| crystal | system | functional | density of states within about 0.2 eV of the Fermi level [states/eV per atom] |
|---|---|---|---|
| collapsed tetragonal As2CaFe2 | -2.4% (110) biaxial strain | WC | 0.488 |